Calculated properties

We ran a search for hops corrected in HSE06 (with a learned potential, which alone relaxed some or all structures) on 4H-BaMnO3 in P63/mmc, #194 (remark: here with no correction for the supercell's size) and found that its O vacancy migration barrier for 3D diffusion (HSE06) is 1.35 eV.